Calculated properties

* MgTm (Pm-3m): PBE+D3+U conventional cell volume (Z = 1) 55.42 Å³
* CaO6Cl2 (C2/c): PBEsol conventional cell volume (Z = 4) 504.3 Å³, volume per atom 14.01 Å³
* PdCuSb2 (P-3m1): WC conventional cell volume (4 atoms) 80.08 Å³
* AlZnRbF6 (Imma): r²SCAN+rVV10 conventional cell volume (Z = 4) 495.7 Å³, volume per atom 13.77 Å³